Calculated properties

PBEsol+DMFT gives CdMnGe in P4/nmm, no. 129 (in the CdMnSi lattice) a largest long-lived d-shell local moment in the paramagnetic state of 2.394 μ_B and a largest instantaneous d-shell magnetic moment of 2.881 μ_B.
DFT (r2SCAN) gives A15 Nb3Te a one-dimensional rms displacement of Nb atoms at 0 K of 0.034 Å and a one-dimensional rms displacement of Te atoms at 0 K of 0.032 Å.
DFT (r2SCAN) gives BiMg2ScO6 in R3 (at 600 K) a κL of 4.4 W/(m K), a lattice contribution to thermal conductivity in the isotopically pure limit of 4.4 W/(m K), a polycrystalline lattice thermal conductivity (100 nm grain size) of 3.0 W/(m K), a phonon thermal diffusivity of 1.3 mm²/s, a constant-volume volumetric heat capacity ρc_v of 3.34 MJ/(m³ K) and an anharmonic phonon line width in % of frequency (heat-capacity-weighted average) of 3.0.
r2SCAN shifted to the HSE06 gap gives Fr2KLaF6 in Fm-3m, no. 225 a direct absorption edge (α = 10 μm⁻¹) of 9.10 eV, a direct-transition absorption coefficient α(589 nm) of 0.00 per μm and an ideal solar cell efficiency for a 0.5 μm thick absorber with direct absorption only of 0.0 %.
r2SCAN with HSE06 band edges predicts that interstitial O in BaGa2Ge2O8 in P21/c has a zero-phonon transition energy for hole capture by the q = -1 defect of 2.94 eV and a relaxation energy for hole capture in charge state -1 of 2.40 eV.
DFT (r2SCAN) predicts that BaBiO2Cl in Cmcm, no. 63 has a Fröhlich coupling constant α for electrons of 3.47, an electron polaron stabilization energy of 138 meV, a m*_pol (electron) of 2.2 m_0, a valence-band Fröhlich constant of 7.30 and a ⟨ħω_LO⟩ of 39 meV.
hybrid DFT (HSE06) predicts that Ba2Ca2InGa3Al4 in I4mm has an atomic volume of 26 A^3/atom.
hybrid DFT (HSE06) predicts that ZnSiO3 in R3c, no. 161 has a lowest q = 0 optical phonon frequency ν_opt (minus sign if imaginary) of 111.2 cm⁻¹.
r2SCAN+U shifted to the HSE06 gap predicts that Li2CrV(PO4)2(OH)2 in P-1 has a refractive index at 589 nm in a direction 25° from the b axis of 1.75, a refractive index along the c axis at 589 nm of 1.77 and a refractive index at 589 nm in a direction 38° from the a axis of 1.77.
DFT (r2SCAN) predicts that MgO in Ibam (at 300 K) has a κL of 40 W/(m K), a lattice contribution to thermal conductivity in the isotopically pure limit of 41 W/(m K), a polycrystalline lattice thermal conductivity (100 nm grain size) of 20 W/(m K), a phonon thermal diffusivity of 15 mm²/s, a constant-volume volumetric heat capacity ρc_v of 2.67 MJ/(m³ K) and an anharmonic phonon line width in % of frequency (heat-capacity-weighted average) of 0.77. As measured, MgO (Fm-3m) has a thermal conductivity of 37.7 W/(m K) (298 K).
HSE06 + spin-orbit coupling gives free holes in Sr2BiSbO6 in C2/m, no. 12 a thermoelectric power (TEP) at 900 K with doping of 1e+18 per cubic centimetre of 725 μV K⁻¹, a thermoelectric power (TEP) at 900 K with doping of 1e+19 per cubic centimetre of 526 μV K⁻¹, a thermoelectric power (TEP) at 900 K with doping of 1e+20 per cubic centimetre of 329 μV K⁻¹ and a thermoelectric power (TEP) at 900 K with doping of 1e+21 per cubic centimetre of 139 μV K⁻¹.
DFT (r2SCAN) gives Ba2ZnTeO6 in C2/m, no. 12 an atomic volume of 14 A^3/atom.